First-principles data

At the r2SCAN level, TiCdCs2O4 in No. 82 shows a unit cell volume (16 atoms) of 325.4 Å³ and a volume per atom of 20.34 Å³.

At the PET-OMat-S+D3(BJ) (machine-learned potential) level, Cd4STeSe2 in No. 6 shows a conventional cell volume of 233.3 Å³ and a number of formula units Z of 1.

At the HSE06 level, GaAlZr8 in No. 83 shows a cell volume V of 215.6 Å³ and a number of formula units Z of 1.

At the r2SCAN+SOC level, Au2ThRb2S4 in No. 12 shows a unit cell volume (Z = 2) of 485.2 Å³.

At the r2SCAN level, GaAu6Ag in No. 123 shows a volume of the conventional unit cell (8 atoms) of 138.2 Å³.

At the r2SCAN level, BiIn3Au4Ba2 in No. 115 shows a conventional cell volume (Z = 1) of 272.9 Å³.

At the GFN1-xTB (tight binding) level, Ga3PAs2 in No. 8 shows a volume of the conventional unit cell of 563.2 Å³ and a number of atoms in the cell of 24.

At the r2SCAN+U level, Pd2MnNa2O6 in No. 12 shows a unit cell volume of 265.1 Å³ and a number of atoms in the cell of 22.

According to HSE06, Ga3Ni2Pt in No. 123 has a conventional cell volume (6 atoms) of 77.60 Å³.

According to PBE, zincblende GaP in No. 216 has a volume of the conventional unit cell (Z = 4) of 166.7 Å³.

At the r2SCAN level, Nb2N in No. 164 shows a unit cell volume of 41.07 Å³ and a number of atoms in the cell of 3.

According to optB86b-vdW, Hf3Si2 in P4/mbm has a unit-cell volume (Z = 2) of 178.4 Å³ and a volume per atom of 17.84 Å³.

According to r2SCAN, AuCu3-type YSn3 in Pm-3m has a unit-cell volume (Z = 1) of 103.8 Å³ and a volume per atom of 25.94 Å³.

At the TPSS level, Al3PtCa in No. 107 shows a conventional cell volume (Z = 2) of 196.3 Å³.

According to PBE, MoTi in No. 65 has a unit cell volume (Z = 2) of 63.74 Å³.

At the PET-OMat-S (machine-learned potential) level, PtTi2Si2 in No. 127 shows a unit cell volume (Z = 2) of 149.0 Å³.

At the PBE level, Co3Ge2 in No. 187 shows a unit-cell volume of 65.10 Å³ and a number of atoms in the cell of 5.

At the HSE06 level, Cd4MgSTe4 in P1 shows a cell volume V (10 atoms) of 326.7 Å³.

At the r2SCAN+rVV10 level, Cd2GaAlZn4Ba2 in No. 38 shows a volume of the unit cell of 465.7 Å³ and a number of formula units Z of 2.

At the r2SCAN level, PtRbCsC2 in No. 156 shows a volume of the unit cell (5 atoms) of 139.4 Å³.

At the PET-MAD-S 1.6 (machine-learned potential) level, CuLaO2 in No. 194 shows a unit cell volume (8 atoms) of 143.4 Å³ and a volume per atom of 17.93 Å³.

At the SevenNet-l3i5 (machine-learned potential) level, In2OsTi in No. 216 shows a conventional cell volume (16 atoms) of 296.7 Å³ and a volume per atom of 18.54 Å³.

According to r2SCAN, ordered InMo0.5W0.5N3 in No. 146 has a unit cell volume (hexagonal axes, 30 atoms) of 367.5 Å³.

According to HSE06, Bi2SnZn in No. 160 has a unit cell volume (hexagonal axes, Z = 3) of 415.3 Å³ and a volume per atom of 34.61 Å³.